Simulation summary

r²SCAN run on CaY2Pt2 (space group P4/mbm, No. 127) finished: interband contribution to ε2 at 0.5 eV = 74, interband contribution to ε2 at 0.75 eV = 47, interband contribution to ε2 at 1 eV = 32, interband contribution to ε2 at 1.25 eV = 25, interband contribution to ε2 at 1.5 eV = 21, interband contribution to ε2 at 2 eV = 12
r2SCAN+rVV10 run on LaMg5Sb4 (space group P-3m1, No. 164) finished: DOS at the Fermi level = 0.25 per eV per atom
r²SCAN run on Ta2Co3P (space group P63/mmc) finished: heat of formation = -0.4 eV atom⁻¹
r2SCAN+rVV10 run on BaMg2As2 (space group I4/mmm, No. 139) finished: bulk-to-shear modulus ratio = 1.86, longitudinal sound velocity vL = 4.26 km/s, transverse sound velocity = 2.38 km/s, Debye sound velocity vD = 2.65 km/s, Debye temperature = 268 K, κL,min = 0.58 W/(m K)
r²SCAN run on Hf3NiRh2InAl2 (space group Amm2, No. 38) finished: theoretical band gap Eg = 0.0 eV
r²SCAN run on MgFe6Ge6 (space group P6/mmm, No. 191) finished: wavenumber shift per unit pressure of the highest-lying mode = 5.9 cm-1/GPa, mode Grüneisen parameter of the highest-frequency phonon = 2.34, minimum mode Grüneisen parameter for frequencies at or above 50 cm-1 = 0.87, K = 126 GPa
r²SCAN run on Ta2WNi9 (space group I4/mmm, No. 139), (114) surface plane, non-spin-polarized finished: E_surf = 2.8 J m-2
r2SCAN+rVV10 shifted to the HSE06 gap run on ZrSnO3 (space group R-3, No. 148) finished: refractive index perpendicular to the c axis at 589 nm = 2.27, RI at 589 nm (along c) = 2.11
r²SCAN run on Pd2SnS3 (space group P-3m1, No. 164) finished: shear modulus of elasticity = 21.5 GPa, Young's modulus = 57.1 GPa, negative ratio of transverse to axial strain = 0.33, density = 6.11 g cm⁻³, bulk modulus = 53.9 GPa, universal anisotropy = 1.1
r²SCAN run on Rb2As3 (space group Fmmm, No. 69), (101) surface plane finished: E_surf = 0.2 J m-2
r2SCAN+rVV10 with HSE06 band edges run on Hg2ZnTe3 (space group Cc, No. 9), Te(Hg), Wyckoff position 4a at (0, 0.08, 0), chemical potentials most favourable to the defect finished: formation energy in the +2 charge state with the Fermi level at the valence band maximum = 1.29 eV, formation energy in the +1 charge state with the Fermi level at the valence band maximum = 1.33 eV, formation energy in the 0 charge state with the Fermi level at the valence band maximum = 1.60 eV, formation energy in the -1 charge state with the Fermi level at the valence band maximum = 2.49 eV, formation energy in the -2 charge state with the Fermi level at the valence band maximum = 3.30 eV
r2SCAN+U+rVV10 run on Rb3V2Br9 (space group P63/mmc, No. 194) finished: paramagnetic Curie temperature θp = 3.7 K
r2SCAN+rVV10 run on K2NaPmBr6 (space group P21/c, No. 14) (remark: 4f levels left out) finished: energy above the ground-state hull = 30 meV atom⁻¹, density = 3.68 g cm⁻³
r²SCAN run on K8Rh3O8 (space group C2/m) finished: theoretical band gap Eg = 0.0 eV
r2SCAN+rVV10 run on Na3Ca2EuBiSb2 (space group Amm2, No. 38), recoil-free γ-ray resonance absorption by europium-151 finished: Eu Mössbauer isomer shift with respect to EuF3 = -11.7 mm/s, nuclear quadrupole coupling constant of europium = 13.49 mm/s, electric field gradient (EFG) Vzz at europium nuclei = 10.7 ×10²¹ V/m², electric field gradient asymmetry η at the europium nucleus = 0.06
r²SCAN run on Sc3GeS2 (space group Immm, No. 71), (011) surface plane, terminated by S over Sc and S and, on the other side, terminated by Sc over Ge finished: average surface energy = 1.22 J m-2, average tensile surface stress (τ11 + τ22)/2 = 0.8 N/m
r²SCAN run on K3Hg2CdF9 (space group P-3m1, No. 164) finished: energy above the ground-state hull = 47 meV atom⁻¹, E_coh per atom = 3.14 eV atom⁻¹, density = 4.95 g cm⁻³, formation energy per atom including spin-orbit coupling = -2.298 eV atom⁻¹
HSE06 run on Rb2PbSn2Se4 (space group C2/m, No. 12) finished: theoretical band gap Eg = 1.1 eV
r2SCAN with HSE06 band edges run on ordered Cd0.5Zn0.5SiP2 (space group I-4, No. 82), Li(Zn), under the most favorable growth conditions for the defect finished: formation energy in the +1 charge state with the Fermi level at the valence band maximum = 1.83 eV, formation energy in the 0 charge state with the Fermi level at the valence band maximum = 1.21 eV, formation energy in the -1 charge state with the Fermi level at the valence band maximum = 1.25 eV
r2SCAN + spin-orbit coupling run on AuAsO3 (space group C2/m) (remark: The undoped crystal's own electrons and holes change the coefficient by 10 μV/K or more up to 10²⁰ per cm³ at 300 K, up to 10²⁰ at 600 K and up to 10²¹ at 900 K, and the second set's often at heavier doping and lower temperature too. Those values, of which some even have their sign reversed, hang on the overlap, and on giving electrons and holes the same relaxation time. r2SCAN can close a real gap. HSE06 gives these bands a gap of 0.30 eV) finished: zero-doping Seebeck coefficient at room temperature in the third most conductive principal direction = -29 uV/K, zero-doping Seebeck coefficient at 600 K in the third most conductive principal direction = -23 uV/K, zero-doping Seebeck coefficient at 900 K in the third most conductive principal direction = -17 uV/K
HSE06 run on Zr2FeZn (space group P4/mmm, No. 123) finished: magnetic moment per atom = 0.2 Bohr magnetons per atom
r²SCAN run on Y3NbPd12 (space group P4/mmm, No. 123) finished: free-carrier plasma frequency = 3.33 eV, Fermi-surface rms average of vF = 6.44 ×10⁵ m/s, ρ0 × λ = 29.8 ×10⁻¹⁶ Ω m², lowest free-carrier plasma energy = 3.10 eV, maximum plasma frequency = 3.44 eV, product of resistivity and electron mean free path along the most favourable axis = 26.8 ×10⁻¹⁶ Ω m²
r²SCAN run on Y4FeAg (space group C2/c, No. 15) finished: Y 4d PDOS per atom integrated over occupied states = 2.1, centre of gravity of the occupied Y 4d states with respect to the Fermi energy = -1.29 eV, Fe 3d PDOS per atom integrated over occupied states = 6.8, centre of gravity of the occupied Fe 3d states with respect to the Fermi energy = -2.19 eV, Ag 4d PDOS per atom integrated over occupied states = 9.7, centre of gravity of the occupied Ag 4d states with respect to the Fermi energy = -5.07 eV
a dielectric-dependent hybrid + spin-orbit coupling run on interface of β-Ga1.5Al0.5O3 with β-In0.25Al0.75GaO3, (010) orientation, at the in-plane lattice constant of β-Ga1.5Al0.5O3 finished: conduction band lineup (β-In0.25Al0.75GaO3 measured from β-Ga1.5Al0.5O3) = 0.024 eV, theoretical bandgap of β-Ga1.5Al0.5O3 = 5.583 eV, theoretical bandgap of β-In0.25Al0.75GaO3 = 5.611 eV
r²SCAN run on Pd2Cm2O7 (space group Fd-3m, No. 227) finished: spacing between the uppermost valence band and the next one of like spin = 0.08 eV
r2SCAN + spin-orbit coupling run on Ta9VO25 (space group I-4, No. 82), holes (remark: The holes are so heavy that they may hop rather than move in bands, which the calculation assumes) finished: max. power factor/τ (T = 300 K) = 3.9 ×10¹⁰ W/(m K² s), max. power factor/τ (T = 600 K) = 8.2 ×10¹⁰ W/(m K² s), max. power factor/τ (T = 900 K) = 11 ×10¹⁰ W/(m K² s)
r2SCAN+DMFT at 600 K with a fixed double counting run on FePdSb4 (space group P2/m, No. 10), double counting: fixed, bands: r2scan, kelvin: 600 finished: smaller of the magnetic-ion shares of the valence and conduction band edge states in DMFT, taken as 0 when no gap exists or a wide band sets it = 0.00 %
optB88-vdW run on LaAgCdSb2 (space group P3m1) finished: heat of formation = -0.5 eV atom⁻¹
the study of adsorption in HSE06+D4 (starting from r2SCAN+rVV10's structures) run on Li3Ag3Sn (space group R3m, No. 160), (11-20) surface plane finished: H* adsorption energy ΔE_ads (hybrid DFT, HSE06+D4) = -0.36 eV
r2SCAN+rVV10 run on Ima2 Ba2In2O5(100) on I4/mmm Ba2SnO4(001) finished: shortest interatomic distance across the interface = 2.13 angstrom
r2SCAN with HSE06 band edges run on Na2Cu2ZrS4 (space group C2/m, No. 12), Vac(S), Wyckoff 4i, x = 0.2, y = 0, z = 0.2, growth conditions giving the defect its lowest formation energy (remark: further charges may be stable) finished: formation energy in the +2 charge state with the Fermi level at the valence band maximum = 0.95 eV, formation energy in the 0 charge state with the Fermi level at the valence band maximum = 2.24 eV
r2SCAN+rVV10 run on Ag3BiSe3 (space group P-31m), neutral Ag vacancy finished: M_tot(with vacancy) − M_tot(pristine) = 0.00 Bohr magnetons